DFT results

AlPtCoNb (F222)
functional: MACE-MPA-0 (machine-learned potential)
unit cell volume (16 atoms): 232.4 Å³

ordered CuGaTe0.5Se1.5 (C2)
functional: DFT-HSE06
conventional cell volume (16 atoms): 375.5 Å³
volume per atom: 23.47 Å³

rock-salt LaSe (Fm-3m)
functional: DFT-r2SCAN
conventional cell volume: 227.8 Å³
number of formula units Z: 4

PtCu2Fe (P4/mmm)
functional: DFT-r2SCAN
unit cell volume: 51.30 Å³
number of formula units Z: 1

In24IrAs7Se24 (Cm)
functional: r2SCAN+rVV10
unit cell volume (112 atoms): 3258 Å³
volume per atom: 29.09 Å³

ZrSiS (P4/nmm)
functional: optB88-vdW
unit cell volume: 103.5 Å³
number of formula units Z: 2

Al2Ni3Hf (P63/mmc)
functional: DFT-r2SCAN
volume of the unit cell (Z = 2): 160.6 Å³

ZnBaP (C2/m)
functional: r2SCAN+SOC
unit cell volume (12 atoms): 332.6 Å³
volume per atom: 27.72 Å³

Ge (I4/mmm)
functional: DFT (LDA)
cell volume V (8 atoms): 191.6 Å³
volume per atom: 23.95 Å³

Sc2TeS (P63/mmc)
functional: DFT-r2SCAN
unit cell volume: 168.5 Å³
number of formula units Z: 2

GaCuSr (P63/mmc)
functional: DFT-r2SCAN
cell volume V: 143.6 Å³
number of atoms in the cell: 6

Pt2Ir2Ta3Sc (Pmmm)
functional: DFT-PBE
cell volume V (8 atoms): 131.5 Å³

VPuBr6 (C2/m)
functional: r2SCAN+U+rVV10
volume of the conventional unit cell: 487.0 Å³
number of formula units Z: 2

HfVCN (R3m)
functional: DFT-r2SCAN
cell volume V (hexagonal axes): 124.9 Å³
number of formula units Z: 3
volume per atom: 10.40 Å³

rock-salt SrTe
functional: DFT-PBEsol
volume of the conventional unit cell: 288.3 Å³
number of formula units Z: 4
volume per atom: 36.04 Å³

Zr4N2TeSe (P-6m2)
functional: N12
unit cell volume: 128.8 Å³
number of atoms in the cell: 8